At the DFT (PBEsol) level, 1T-Ta2CS2 [P-3m1] shows a superconducting coherence length in the clean limit of 470 nm, a λ⟨ω²⟩ of 506 meV², a superconducting gap anisotropy on the Fermi surface of 50 %, a London magnetic penetration depth of the defect-free crystal of 61 nm and an electron-phonon-coupling-weighted log-average phonon energy of 18.9 meV.